First-principles data

We ran DFT (r2SCAN) on Y2CuGa (space group #11) and found that its shear modulus is 35.7 GPa, its Young's modulus is 91.3 GPa, its Poisson ratio is 0.28, its density is 5.66 g/cm³, its hydrostatic bulk modulus is 67.7 GPa and its universal anisotropy index is 1.0.
We ran DFT (r2SCAN) on HgSe (space group #62) and found that its bulk modulus is 17 GPa. Experimentally, HgSe (F-43m) has a bulk modulus of 48.3 GPa.
When tetragonal Ba2YCu3O6 (at 300 K) is calculated with DFT (r2SCAN), the median speed (heat carriers along the best direction) is 2.0 km/s and the median lifetime (heat carriers along the best direction) is 4.9 ps.
We ran PET-OMAD-S (machine-learned potential) on ScLiZnAl (space group #216) (remark: without LO-TO splitting) and found that its highest zone-center phonon is 399 cm-1.